NbRu3O8 (Cmmm) / PET-OMat-S (machine-learned potential) / unit cell volume (24 atoms) 265.3 Å³ / volume per atom 11.05 Å³
double perovskite Ba2YSbO6 (Fm-3m, #225) / SCAN+rVV10 / unit cell volume (Z = 4) 593.9 Å³ / volume per atom 14.85 Å³
antiperovskite Ca3GeN / r2SCAN / unit cell volume (5 atoms) 110.0 Å³
GaAl5N6 (P3m1, #156) / PET-MAD-S 1.6 (machine-learned potential) / unit cell volume (12 atoms) 126.9 Å³
MgLa2MoO6 (R-3, #148) / PBEsol / unit cell volume (hexagonal axes, 30 atoms) 369.4 Å³ / volume per atom 12.31 Å³
CaCdCu4O6 (Pmm2, #25) / r2SCAN / unit cell volume (12 atoms) 144.3 Å³ / volume per atom 12.02 Å³
AgIn(SeO4)2 (R-3, #148) / r2SCAN / unit cell volume (hexagonal axes, 36 atoms) 478.8 Å³ / volume per atom 13.30 Å³
SrZn2P2 (I4/mmm, #139) / PBEsol / unit cell volume (Z = 2) 192.7 Å³
Ca2CrRuO6 (R-3, #148) / r2SCAN / unit cell volume (hexagonal axes) 330.9 Å³ / number of atoms in the cell 30
Ag3Sb (P63/mmc) / LDA / unit cell volume 156.2 Å³ / number of formula units Z 2
V2Ga5 (P4/mbm, #127) / revTPSS / unit cell volume 207.5 Å³ / number of atoms in the cell 14
Ba7Sr8NbO16 (R-3m) / r2SCAN / unit cell volume (hexagonal axes) 1765 Å³ / number of formula units Z 3 / volume per atom 18.39 Å³
HfPtNi2Si4 (Pm, #6) / PBEsol / unit cell volume 111.0 Å³ / number of formula units Z 1
CaGeOsO5 (C2/c, #15) / PBEsol / unit cell volume (32 atoms) 392.6 Å³ / volume per atom 12.27 Å³
Ru2O3 (Immm) / HSE06 / unit cell volume (Z = 2) 109.0 Å³
SiGe7 (Pmm2) / Tersoff (force field) / unit cell volume 178.2 Å³ / number of atoms in the cell 8
BaCu2Al (Pmmn, #59) / vdW-DF2 / unit cell volume (8 atoms) 200.4 Å³ / volume per atom 25.05 Å³
monoclinic europium orthoniobate / r2SCAN / unit cell volume 306.5 Å³ / number of formula units Z 4
PtCoCu2 (R3m, #160) / EAM (force field) / unit cell volume (hexagonal axes, 12 atoms) 147.9 Å³
B2 TaMo / PBEsol / unit cell volume 32.61 Å³ / number of formula units Z 1
AgPd6AuSn4 (P-3m1) / PET-MAD-S 1.6 (machine-learned potential) / unit cell volume (12 atoms) 208.9 Å³
iridium dinitride (P2_1/c, #14) / r2SCAN / unit cell volume (Z = 4) 109.9 Å³
Li3Y3Sb4 (I-43d, #220) / r2SCAN / unit cell volume (Z = 4) 925.2 Å³
Li2(N2H4)(BH4)2 (P2_12_12_1, #19) / r2SCAN+rVV10 / unit cell volume 568.1 Å³ / number of atoms in the cell 72
CaGa2Sn (Pnma, #62) / r2SCAN+D3(BJ) / unit cell volume (Z = 4) 368.9 Å³
CdPb4SeTe4 (Imm2, #44) / r2SCAN / unit cell volume 672.1 Å³ / number of formula units Z 2
Pt4MgGa5 (Cm, #8) / HSEsol / unit cell volume 323.5 Å³ / number of formula units Z 2
MgMnB2O5 (P-1) / r2SCAN+U / unit cell volume 179.1 Å³ / number of atoms in the cell 18 / volume per atom 9.950 Å³
FeNi2Ga (P4/mmm, #123) / r2SCAN (remark: doubtful) / unit cell volume (4 atoms) 46.65 Å³
Cs2NaYCl6 (Fm-3m) / PET-OMAD-S (machine-learned potential) / unit cell volume 1212 Å³ / number of atoms in the cell 40
NaAlGe (P4/nmm) / revTPSS / unit cell volume (Z = 2) 126.5 Å³ / volume per atom 21.09 Å³
trigonal LN / PET-MAD-S 1.6 (machine-learned potential) / unit cell volume (hexagonal axes) 315.9 Å³ / number of formula units Z 6 / volume per atom 10.53 Å³